Simulation summary

- ZrTiNi2Sn2 (space group Pm): DFT-r2SCAN energy above hull 14 meV/atom, cohesive energy 5.02 eV/atom, density 7.54 g/cm³, formation energy with spin-orbit coupling -0.653 eV/atom
- NpCdCsI6 (space group No. 5): r²SCAN+U energy above hull 31 meV/atom, density 4.38 g/cm³
- ZnPbCs2Cl6 (space group No. 225): r²SCAN+rVV10 energy above hull 34 meV/atom, cohesive energy 3.26 eV/atom, density 4.25 g/cm³, formation energy with spin-orbit coupling -1.804 eV/atom
- C10H8N2O7P2Sn3 (space group No. 2): r²SCAN+rVV10 energy above hull 174 meV/atom, cohesive energy 5.14 eV/atom, density 2.91 g/cm³, formation energy with spin-orbit coupling -0.678 eV/atom